{"compound": "AlN", "space_group": "F-43m", "system": "at 600 K", "method": "r2SCAN", "percentage ratio of third-order to harmonic forces under classical thermal sampling": 17, "percentage share of four-phonon interactions in the scattering of heat-conducting phonons": 6, "Wigner coherence term as a percentage of total κL": 1}
{"compound": "Sc4PtCu2Ag", "space_group": "R-3m", "method": "r2SCAN", "spectral width of the indefinite-permittivity range [eV]": 0.00, "average interband contribution to Im(ε) in the 800–2500 nm range": 27}
{"compound": "K2CeBiSe4", "space_group": "P2/m", "method": "r²SCAN+rVV10 shifted to the HSE06 gap", "calculated offset of the absorption onset above the band gap [eV]": 1.62, "direct-transition absorption onset at α = 10 × 10⁴ cm⁻¹ [eV]": 4.53, "589 nm absorption coefficient due to k-conserving transitions [per μm]": 0.00, "ideal PCE at 0.5 μm absorber thickness (direct transitions only) [%]": 3.9}
{"compound": "Au2GaSn8", "space_group": "C2/m", "system": "tin-119 Mössbauer spectra", "method": "r2SCAN", "mean IS (vs. CaSnO3 or SnO2) [mm/s]": 2.62}